DFT results

CdZn2Ge3As2P4 (Fdd2); DFT (r2SCAN); volume of the conventional unit cell (Z = 8): 2069 Å³; volume per atom: 21.55 Å³
cerium thorium oxide Ce$_3$ThO$_8$ (Cmmm); DFT (r2SCAN); volume of the unit cell: 329.3 Å³; number of atoms in the cell: 24; volume per atom: 13.72 Å³
lithium strontium phosphide LiSrP (P6$_3$/mmc); DFT (PBEsol); cell volume (Z = 2): 129.1 Å³
nickel silver silicide NiAgSi$_4$ (P4/mmm); SevenNet-0 (machine-learned potential); cell volume V (6 atoms): 99.33 Å³
In2GaAlSb3As (Pm); PET-OMAD-S (machine-learned potential); unit cell volume (16 atoms): 480.2 Å³; volume per atom: 30.01 Å³
zirconium vanadium nitride ZrV$_3$N$_4$ (Cmmm); DFT (PBE) (remark: not the ground state; doubtful); volume of the conventional unit cell: 155.4 Å³; number of formula units Z: 2
Cd$_3$Zn$_3$S$_2$Se$_4$ (P3m1); r2SCAN+D3(BJ)-ATM; volume of the conventional unit cell (Z = 1): 291.3 Å³
nickel tantalum oxide NiTa$_2$O$_6$ (P4$_2$/mnm); r2SCAN+U; unit cell volume: 203.9 Å³; number of formula units Z: 2; volume per atom: 11.33 Å³
intermetallic PtCoNi$_6$ (R-3m); EAM (force field); unit cell volume (hexagonal axes): 268.6 Å³; number of atoms in the cell: 24
barium copper titanium oxide BaCu$_3$Ti$_4$O$_{12}$ (Im-3); r2SCAN+U; unit-cell volume (40 atoms): 421.2 Å³
nickel gallium phosphide NiGaP (F-43m); BLYP; unit-cell volume: 184.6 Å³; number of atoms in the cell: 12; volume per atom: 15.38 Å³
Hf3TaO (Pm-3m); r2SCAN+SOC; unit-cell volume (5 atoms): 87.13 Å³; volume per atom: 17.43 Å³
CaZn2GaAl (F222); WC; cell volume: 373.1 Å³; number of formula units Z: 4; volume per atom: 18.66 Å³
magnesium antimonide MgSb$_5$ (C2/m); r2SCAN+rVV10; unit cell volume (Z = 20): 3529 Å³
LiNi$_2$O$_4$ spinel; DFT (r2SCAN); unit-cell volume (Z = 8): 514.1 Å³
intermetallic Ta$_3$VCu$_2$ (Amm2); BEEF-vdW; unit cell volume: 188.2 Å³; number of atoms in the cell: 12
Hf$_4$CN$_3$ (R-3m); DFT (PBE); unit cell volume (hexagonal axes, Z = 3): 283.8 Å³; volume per atom: 11.82 Å³
Ge$_2$TeSe (P2$_1$/m); r2SCAN+rVV10; unit cell volume (8 atoms): 208.6 Å³; volume per atom: 26.07 Å³
HfAsN (P4/nmm); TM; unit-cell volume (Z = 2): 96.04 Å³
Cs$_3$MoO$_3$Cl$_3$ (R3); PET-MAD-S 1.6+D3(BJ) (machine-learned potential); unit cell volume (hexagonal axes, Z = 3): 828.4 Å³; volume per atom: 27.61 Å³
CrB-type ZrSi; HISS; volume of the conventional unit cell (Z = 4): 138.6 Å³
CGe2Si5 (R3m); DFT (LDA); cell volume V (hexagonal axes, 24 atoms): 421.6 Å³; volume per atom: 17.57 Å³
intermetallic LiRaPt$_2$Al$_2$ (P6$_3$/mmc); r2SCAN+rVV10; unit cell volume (Z = 2): 254.5 Å³
scandium zinc silicide ScZnSi (P6$_3$/mmc); DFT (r2SCAN); cell volume (Z = 2): 99.00 Å³; volume per atom: 16.50 Å³
barium titanium oxide BaTiO$_3$ (Pnma); DFT (r2SCAN); unit-cell volume: 259.6 Å³; number of formula units Z: 4
TaNb$_2$Ru$_3$GeSi$_2$ (Amm2); DFT (r2SCAN); cell volume: 268.9 Å³; number of formula units Z: 2
intermetallic Sc$_3$HfZr$_2$Ir$_6$ (C2/m); DFT (r2SCAN); cell volume V: 411.5 Å³; number of atoms in the cell: 24
L12 ScAl$_3$; DFT (PBEsol); unit-cell volume (4 atoms): 67.34 Å³
intermetallic YAgBi$_2$ (P4/nmm); DFT (r2SCAN); conventional cell volume: 211.4 Å³; number of formula units Z: 2
L12 HfPt$_3$; DFT (LDA); conventional cell volume (Z = 1): 62.19 Å³
intermetallic TaNbZn$_6$ (Pmm2); SevenNet-l3i5 (machine-learned potential); unit cell volume: 127.5 Å³; number of formula units Z: 1
C6H7IO3 (P21); r2SCAN+rVV10; unit cell volume (Z = 2): 358.0 Å³